Calculated properties

| formula | space group | theory | remark | magnetic moment per formula unit [μB] |
|---|---|---|---|---|
| Cu10Ge3 | C2/m, No. 12 | r2SCAN | - | 0.00 |
| TaMo2B2 | P4/mbm, No. 127 | LDA | - | 0.00 |
| CrSb3Se6S2 | C2/m, No. 12 | rev-vdW-DF2 | another spin order may be lower | 1.77 |
| C22H30CoN12O8 | P-1, No. 2 | r²SCAN+rVV10 | - | 3.00 |
| V2ZnB2 | Cmmm, No. 65 | r2SCAN | the magnetic order is undecided | 0.00 |
| CsPuSnI6 | P312, No. 149 | r²SCAN+U | - | 5.00 |
| AgPtO2 | P2/m, No. 10 | r2SCAN | - | 0.00 |
| Y2TeO6 | P212121 | r2SCAN | - | 0.00 |
| Li2FeNiO4 | I-4m2, No. 119 | PW91 | other calculations of this phase find no net moment | 3.54 |
| Na3TeF | Pm-3m, No. 221 | PBE | - | 0.00 |
| NaZn2GaTe4 | I-42m, No. 121 | r²SCAN+rVV10 | - | 0.00 |
| Sc4ZrZn5 | P4/mmm, No. 123 | r2SCAN | - | 0.00 |
| LuCu2 | I4/mmm | r2SCAN | - | 0.00 |
| Cd7Te6Br2 | P-4m2, No. 115 | r²SCAN+rVV10 | - | 0.00 |
| Cu3SiSe4 | I-42m, No. 121 | PBE | - | 0.00 |
| KCdCrBr6 | P312, No. 149 | HSE06 | another spin order may be lower | 3.00 |
| Ba3SiO5 | I4/mcm, No. 140 | r2SCAN | - | 0.00 |
| UPTe | P4/nmm, No. 129 | PBEsol | another spin order may be lower | 1.6 |
| Nb4Cu3 | P6/mmm | r2SCAN | - | 0.00 |
| Co5Al3 | P3m1, No. 156 | PBEsol | another spin order may be lower | 5.52 |
| DyFeCo4 | P-6m2 | PBEsol | another spin order may be lower | 12.69 |
| NaAcO2 | I41/amd | r2SCAN | - | 0.00 |
| NbVS4 | Pmma | r²SCAN+rVV10 | - | 0.00 |
| Y2Se3 | Fddd, No. 70 | r²SCAN+rVV10 | - | 0.00 |